Calculated properties

BiCsF6K2 (space group R3, #146), under an applied pressure of 6 GPa
functional: GAM
volume: 19 Å³/atom

C8H6Cl2Cu2N4 (space group P2_1/c, #14)
functional: r2SCAN+rVV10
electron mass within layers: 3.4 m_e
electron density of states mass: 5.6 m_e
effective density of conduction states at 300 K: 3.4e+20 per cm³
distance to the next conduction band: 0.00 eV
hole mass: 14 m_e
hole mass within layers: 11 m_e

Cu3O4Ti (space group P2/m, #10)
functional: r2SCAN+U
shear modulus: 41 GPa
Young's modulus: 113 GPa

Mn2NiTe4 (space group I4_1/amd, #141), aluminum-on-nickel substitution, substitution level 1/4
functional: DFT-r2SCAN
remark: doubtful
density of states within about 0.4 eV of the Fermi level: 0.427 states/eV per atom
spin polarisation near the Fermi level: 74.18 %
net spin moment of the cell: 27.35 μB
largest spin moment on one atom: 4.146 μB

Cs3PtH5 (space group P4/mbm), electrons
functional: HSE06 + SOC
Seebeck coefficient at 300 K (doping 1e+18 per cm³): -547 μV/K
Seebeck coefficient at 300 K (doping 1e+19 per cm³): -350 μV/K
Seebeck coefficient at 300 K (doping 1e+20 per cm³): -163 μV/K
Seebeck coefficient at 300 K (doping 1e+21 per cm³): -43 μV/K

Al2Sb2Sr (space group R-3m, #166)
functional: HSE06 + SOC
undoped Seebeck coefficient (a, 300 K): -221 μV/K
undoped Seebeck coefficient (a, 600 K): -196 μV/K
undoped Seebeck coefficient (a, 900 K): -186 μV/K
undoped Seebeck coefficient (c, 300 K): 442 μV/K
undoped Seebeck coefficient (c, 600 K): 254 μV/K
undoped Seebeck coefficient (c, 900 K): 199 μV/K

SrMoO4(112)/YF3(101) heterointerface
functional: r2SCAN+rVV10 with HSE06 band edges
valence offset (film less substrate): 2.15 eV
conduction offset (film less substrate): -2.98 eV

ThPo2Cl2 (space group C2/m)
functional: r2SCAN+rVV10
quadrupole coupling size (Cl): 9.19 MHz
highest NQR line (Cl): 4.96 MHz

Zr2Co2In (space group Cmmm)
functional: DFT-r2SCAN
remark: metallic, and in good metals electrons carry most of the heat
bulk over shear modulus: 2.06
longitudinal sound speed: 4.93 km/s
transverse sound speed: 2.68 km/s
mean sound speed: 2.99 km/s
Debye temperature: 341 K
minimum lattice thermal conductivity: 0.84 W/(m K)

AlGa2Hf3NiRu2 (space group Amm2, #38)
functional: rSCAN
calculated band gap: 0.0 eV

KCu2AsBr6 (space group R-3)
functional: r2SCAN+rVV10
volume: 30 Å³/atom

IrTi4W (space group P-3m1, #164)
functional: DFT-r2SCAN
field gradient's asymmetry (W): 0.00

Ag3LaSr2 (space group Cmmm, #65)
functional: DFT-r2SCAN
electrons per atom (filled shells, La 5d): 2.6
band centre from the Fermi level (filled shells, La 5d): -1.64 eV
electrons per atom (filled shells, La 4f): 0.1
band centre from the Fermi level (filled shells, La 4f): -1.81 eV
electrons per atom (filled shells, Ag 4d): 9.8
band centre from the Fermi level (filled shells, Ag 4d): -4.97 eV

AsBaNa3Sb2Sr2 (space group Amm2, #38)
functional: r2SCAN + SOC
valence spin splitting: 0.00 meV
valence spin splitting coefficient α: 0.16 eV Å
conduction spin splitting: 0.00 meV

B1 ClK, free holes
functional: r2SCAN + SOC
highest power factor over relaxation time (300 K): 13 ×10¹⁰ W/(m K² s)
highest power factor over relaxation time (600 K): 32 ×10¹⁰ W/(m K² s)
highest power factor over relaxation time (900 K): 39 ×10¹⁰ W/(m K² s)

MoO3 (space group Pc, #7)
functional: r2SCAN+rVV10 and r2SCAN
strongest Raman line: 101 cm-1
strongest Raman line percent of area: 22
strongest Raman line efficiency: 5700 ×10⁻⁹ per cm per sr
total Raman efficiency: 26000 ×10⁻⁹ per cm per sr
mean electronic permittivity: 5.52
measured: MoO3 (Pnma): electronic permittivity = 5 (300 K, average over directions)